First-principles data

crystal  space group  case  method  remark  result
HfO2  Pca21  F on O's site next to Zr on Hf's site  HSE06 hybrid DFT  some electrons of F_O–Zr_Hf(-3) may be the host's own  M_tot (q = -3) 0 Bohr magnetons
GaN  -  tin–vacancy defect pair (Sn_Ga–V_Ga)  HSE06 hybrid DFT  another spin is within 0.1 eV  M_tot (q = +1) 3 Bohr magnetons
rutile SnO2  -  nitrogen–zinc defect pair (N_O–Zn_Sn)  HSE06 hybrid DFT  -  M_tot (q = +3) 0 Bohr magnetons; M_tot (q = +2) 1 Bohr magnetons; M_tot (q = 0) 1 Bohr magnetons; M_tot (q = -2) 1 Bohr magnetons
α-quartz SiO2  P3_221, No. 154  carbon–hafnium defect pair (C_O–Hf_Si)  HSE06 hybrid DFT  -  M_tot (q = 0) 2 Bohr magnetons
Si  -  indium–phosphorus defect pair (In_Si–P_Si)  HSE06 hybrid DFT  -  M_tot (q = 0) 0 Bohr magnetons
cubic Y2O3  -  calcium–germanium defect pair (Ca_Y–Ge_Y)  HSE06 hybrid DFT  -  M_tot (q = +2) 2 Bohr magnetons; M_tot (q = +1) 1 Bohr magnetons; M_tot (q = 0) 0 Bohr magnetons; M_tot (q = -2) 0 Bohr magnetons
monoclinic ZrO2  P21/c  Si on Zr's site next to Sr on Zr's site  HSE06 hybrid DFT  the host may rearrange around Si_Zr–Sr_Zr(0); a level of Si_Zr–Sr_Zr may be missing  M_tot (q = 0) 0 Bohr magnetons
MgO  -  aluminum–scandium defect pair (Al_Mg–Sc_Mg)  HSE06 hybrid DFT  -  M_tot (q = +2) 0 Bohr magnetons; M_tot (q = +1) 1 Bohr magnetons